According to r2SCAN, beta-Mn3Al9Si has a ΔVZP/V_static of 0.75 % of volume, a V(300 K) of 14.47 Å3/atom, a density ρ at room temperature of 3.85 g/cm3, a static bulk modulus B0 of 118 GPa, a bulk modulus at 0 K of 114 GPa and a bulk modulus at room temperature of 112 GPa.